Simulation summary

LaCu9Ag2 (space group R-3m) / r2SCAN / average Bader volume of La 19.7 Å^3 / average Bader volume of Cu 13.0 Å^3 / average Bader volume of Ag 17.9 Å^3